DFT results

DFT-PBEsol run on IrPtSi2 (Pmn2_1, no. 31) finished: cell volume V (8 atoms) = 116.0 Å³
DFT-r2SCAN run on SnGaH5 (Immm, no. 71) finished: cell volume V = 165.8 Å³, number of atoms in the cell = 14, volume per atom = 11.84 Å³
DFT-r2SCAN run on Sr2PtHfO6 (P21/c) finished: cell volume V (Z = 2) = 259.0 Å³
r2SCAN+U+rVV10 run on VBO4 (I-4, no. 82) finished: cell volume V (Z = 2) = 158.4 Å³
r2SCAN+rVV10 run on AgIn (Cmcm) finished: cell volume V = 163.8 Å³, number of formula units Z = 4, volume per atom = 20.48 Å³
MACE-MPA-0 (machine-learned potential) run on NpGa2 (P6/mmm) (remark: doubtful: it relaxed to a cell whose proportions differ from the given one's by over 8%) finished: cell volume V = 56.61 Å³, number of formula units Z = 1, volume per atom = 18.87 Å³
SevenNet-l3i5 (machine-learned potential) run on Pt4Rh (I4/m, no. 87) finished: cell volume V = 154.1 Å³, number of formula units Z = 2, volume per atom = 15.41 Å³
DFT-r2SCAN run on BeAl2C2 (P-3m1, no. 164) finished: cell volume V = 100.6 Å³, number of atoms in the cell = 10